Calculated properties

## BaMg2Bi2(0001)/Na3P(0001) interface
r2SCAN+rVV10 with HSE06 band edges results
valence offset (film less substrate): 1.15 eV
conduction offset (film less substrate): 0.566 eV